Simulation summary

- rutile TaO2: r2SCAN meta-GGA unit cell volume 70.26 Å³, number of atoms in the cell 6
- hexagonal YPt2Sn [P63/mmc]: PET-OMAD-S (machine-learned potential) volume of the conventional unit cell (Z = 2) 157.6 Å³, volume per atom 19.70 Å³
- cubic ScZnNiIn [F-43m]: optPBE-vdW volume of the unit cell 269.5 Å³, number of formula units Z 4
- cubic Lu6In2O [Fm-3m]: PET-MAD-S 1.6 (machine-learned potential) unit cell volume 828.2 Å³, number of formula units Z 4
- LaDyTi2O5S2 [I4mm]: r2SCAN meta-GGA unit cell volume (Z = 2) 340.8 Å³
- HfNiIr2 [Fm-3m]: r2SCAN meta-GGA cell volume (16 atoms) 242.6 Å³, volume per atom 15.16 Å³
- orthorhombic C5H7Cl2N5 [Pnma]: r²SCAN+D3(BJ) volume of the unit cell 805.8 Å³, number of formula units Z 4
- tetragonal LiGdF4 [I41/a]: AM05 unit cell volume (Z = 4) 300.5 Å³
- CoSb2Te5 [R-3m]: r²SCAN+rVV10 cell volume (hexagonal axes, Z = 3) 677.0 Å³, volume per atom 28.21 Å³
- TiRu5Si4 [P4/mmm]: r2SCAN meta-GGA unit cell volume (Z = 1) 127.6 Å³
- cubic perovskite BaTiO3: r2SCAN meta-GGA cell volume V 63.70 Å³, number of formula units Z 1
- monoclinic Mg7HgS2Te6 [Pm]: r2SCAN meta-GGA conventional cell volume 494.9 Å³, number of atoms in the cell 16
- MoPt [Pmma]: r²SCAN+SOC unit cell volume 60.42 Å³, number of atoms in the cell 4
- ZnSc2GeN4 [I-42m]: HSE06 hybrid DFT unit cell volume 207.6 Å³, number of atoms in the cell 16
- orthorhombic Ta2O5 [Pmmn]: DFT (PBE) unit-cell volume 194.3 Å³, number of atoms in the cell 14
- tetragonal YOCl [P4/nmm]: rev-vdW-DF2 cell volume V 100.6 Å³, number of atoms in the cell 6, volume per atom 16.76 Å³
- orthorhombic Cs2PbBrI3 [Immm]: DFT (PBEsol) unit cell volume 690.2 Å³, number of atoms in the cell 14, volume per atom 49.30 Å³
- hexagonal MoOsB3 [P63mc]: r2SCAN meta-GGA cell volume V (10 atoms) 98.40 Å³
- orthorhombic TiMn2Pt3 [Cmmm]: DFT (PBEsol) (remark: not the ground state) cell volume V 343.9 Å³, number of formula units Z 4, volume per atom 14.33 Å³
- rhombohedral TiH2S [R3m]: r2SCAN meta-GGA unit cell volume (hexagonal axes) 111.7 Å³, number of formula units Z 3, volume per atom 9.310 Å³
- LaCu2 [P6/mmm]: rVV10 volume of the conventional unit cell 63.93 Å³, number of formula units Z 1, volume per atom 21.31 Å³
- trigonal Na2H [P-3m1]: DFT-LDA volume of the conventional unit cell (Z = 1) 57.89 Å³
- tetragonal Co2FeGa [P4/mmm]: r2SCAN meta-GGA unit cell volume (4 atoms) 46.60 Å³
- tetragonal Li4SnS4 [P-421c]: DFT (PBEsol) unit cell volume (18 atoms) 330.3 Å³
- monoclinic AgZnPdF6 [C2/c]: r2SCAN meta-GGA cell volume V (36 atoms) 506.5 Å³
- monoclinic Cu2MgSiSeS3 [Cm]: HSE06 hybrid DFT unit-cell volume (16 atoms) 314.9 Å³
- ErAu2 [I4/mmm]: DFT (PBE) volume of the unit cell (Z = 2) 124.5 Å³
- cubic MnP [Fm-3m]: r2SCAN meta-GGA unit cell volume 124.9 Å³, number of formula units Z 4
- hexagonal TiAg3 [P63/mmc]: DFT (PBEsol) cell volume (8 atoms) 133.2 Å³, volume per atom 16.65 Å³
- rhombohedral NaCd2InBr6 [R3]: MACE-MPA-0 (machine-learned potential) volume of the unit cell (hexagonal axes, Z = 3) 970.4 Å³
- monoclinic Ag5TeO6 [C2/m]: r2SCAN meta-GGA cell volume V 325.2 Å³, number of atoms in the cell 24
- PdGeSe4 [P2/m]: rVV10 unit cell volume (6 atoms) 138.3 Å³